Simulation summary

PET-OMat-S (machine-learned potential) predicts that Ba2MgHgO4 (space group P2/m) has a unit-cell volume of 193.7 Å³ and a number of formula units Z of 1.